DFT results

A nanosheet of Ag2Cl6Hf (P-31m) (3 layers) was studied in r²SCAN+D3(BJ), where its energy of cleavage equals 0.2 J m-2. Within r²SCAN+rVV10, a nanosheet of InSbSe (Pm) (4 layers) is found to have an energy of cleavage of 0.3 J m-2. Within rVV10, a nanosheet of HgSe2Sn (R3m) (1 layer) is found to have an energy of cleavage of 0.4 J m-2. A nanosheet of Hf2Se6Ta (C2/m) (2 layers) was studied in rev-vdW-DF2, where its energy of cleavage equals 0.3 J m-2. A nanosheet of BSe (P-3m1) (3 layers) was studied in r²SCAN+D3(BJ), where its energy of cleavage equals 0.3 J m-2. Within r²SCAN+D3(BJ), a nanosheet of BiInS (C2/m) (5 layers) is found to have an energy of cleavage of 0.4 J m-2. A nanosheet of ordered MoS0.5Te1.5 (Pmn21) (1 layer) was studied in r²SCAN+rVV10, where its energy of cleavage equals 0.4 J m-2. A nanosheet of PtS6Ta2 (C2/m) (1 layer) was studied in r²SCAN+D3(BJ), where its energy of cleavage equals 0.4 J m-2.